Q: What does GGA-PBE give for InSmBa₂Te₅ [Cmc2₁]?
A: The cell volume V (36 atoms) is 1358 Å³ and the volume per atom is 37.73 Å³.

Task: estimate the GGA-PBE result for MgS₂O₇ [P2₁].
Answer: cell volume V (20 atoms) 285.2 Å³ and volume per atom 14.26 Å³

Task: estimate the MACE-MPA-0 (machine-learned potential) result for SnTiSc₂O₇ [Cm].
Answer: cell volume V 311.3 Å³ and number of atoms in the cell 22

Task: estimate the MS-PBEl result for AuRuTi₄ [P4/mmm].
Answer: cell volume V (Z = 1) 96.94 Å³

Q: What does PET-OMAD-S (machine-learned potential) give for SnAlCuSe₄ [I4̄]?
A: The cell volume V is 338.9 Å³ and the number of formula units Z is 2.

Q: What does r²SCAN give for Hf3Si5 [Cmcm]?
A: The cell volume V is 524.2 Å³ and the number of atoms in the cell is 32.

Q: What does r2SCAN+rVV10 give for PbRa₃S₄ [Pmmm]?
A: The cell volume V (8 atoms) is 266.6 Å³.

Q: What does GGA-PBEsol give for tetragonal WSi₂ [I4/mmm]?
A: The cell volume V (6 atoms) is 80.27 Å³.

Task: estimate the PBEsol+D3 result for AuNaK₂O [P4/mmm].
Answer: cell volume V (5 atoms) 121.1 Å³ and volume per atom 24.22 Å³

Task: estimate the GGA-PBEsol result for HgCdSe2 [Pmc21].
Answer: cell volume V 228.0 Å³ and number of formula units Z 2

Q: What does r²SCAN give for RuNiSnSi [Pmn21]?
A: The cell volume V is 124.7 Å³ and the number of formula units Z is 2.

Q: What does r2SCAN+rVV10 give for BaSrOI2 [Ima2]?
A: The cell volume V (20 atoms) is 667.2 Å³.